DFT results

PET-OMAD-S (machine-learned potential) predicts that Ag₂Mo₃ [C2/m] has a volume of the conventional unit cell (10 atoms) of 156.5 Å³ and a volume per atom of 15.65 Å³. DFT (PBEsol) predicts that SeSi₃O₈ [C2] has a volume of the conventional unit cell (24 atoms) of 346.3 Å³. rSCAN gives Mg₂ScSe₃F [P-6m2] a volume of the conventional unit cell of 128.3 Å³, a number of formula units Z of 1 and a volume per atom of 18.33 Å³. DFT (PBE) gives manganese nickel nitride [P-4m2] a volume of the conventional unit cell (5 atoms) of 55.96 Å³. DFT (PBEsol) gives TlLa₂O₄F [C2/m] a volume of the conventional unit cell of 232.3 Å³, a number of formula units Z of 2 and a volume per atom of 14.52 Å³. MACE-MPA-0 (machine-learned potential) predicts that SrNbO3 [P4/mbm] has a volume of the conventional unit cell of 134.6 Å³ and a number of atoms in the cell of 10. MACE-MPA-0 (machine-learned potential) predicts that AlCoMoW [F-43m] has a volume of the conventional unit cell of 222.7 Å³ and a number of formula units Z of 4. DFT-LDA predicts that WMoRu [P4/nmm] has a volume of the conventional unit cell (Z = 2) of 88.89 Å³ and a volume per atom of 14.82 Å³.